Calculations on Ni6PGaSn (P-6, #174) with DFT (LDA) yield a volume of the conventional unit cell of 105.6 Å³ and a number of formula units Z of 1.

Calculations on orthorhombic nickel monogermanide with SevenNet-0 (machine-learned potential) yield a unit cell volume (Z = 4) of 109.2 Å³.

With r2SCAN+U+rVV10, we obtain for CoHPO3 (R-3, #148) a unit cell volume (hexagonal axes) of 388.8 Å³, a number of atoms in the cell of 36 and a volume per atom of 10.80 Å³.

With MACE-MPA-0 (machine-learned potential), we obtain for K2AgBr5 (I4mm, #107) a volume of the unit cell (Z = 2) of 553.8 Å³.

With vdW-DF-cx, we obtain for Cs2LaBiTe4 (P2/m) a unit-cell volume of 332.4 Å³ and a number of atoms in the cell of 8.

With r2SCAN+SOC, we obtain for Hf3Ti2N5 (I4/mmm) a unit-cell volume of 217.5 Å³ and a number of formula units Z of 2.

With DFT-r2SCAN, we obtain for PaRu2Tl (Fm-3m, #225) a cell volume V (Z = 4) of 298.7 Å³ and a volume per atom of 18.67 Å³.

Calculations on LiSrF3 (R-3c, #167) with r2SCAN0 yield a conventional cell volume (hexagonal axes, 30 atoms) of 333.9 Å³.

Calculations on AgCu5Ge5BO18 (P1) with r2SCAN+U yield a cell volume of 490.8 Å³ and a number of atoms in the cell of 30.

With optB86b-vdW, we obtain for SnO (Pmn21) a unit cell volume (4 atoms) of 74.57 Å³ and a volume per atom of 18.64 Å³.

With DFT-HSE06, we obtain for CaNiPt2Al2 (Cmmm, #65) a conventional cell volume of 199.6 Å³ and a number of atoms in the cell of 12.

Calculations on scandium orthoaluminate (ScAlO3) (P21/m, #11) with DFT-PBEsol yield a unit cell volume of 118.0 Å³ and a number of formula units Z of 2.